optB88-vdW gives Ru3Si2B2 (Cmmm, orthorhombic) a volume of the unit cell of 158.1 Å³ and a number of atoms in the cell of 14.
r2SCAN gives wurtzite CdO a volume of the unit cell (Z = 2) of 65.03 Å³.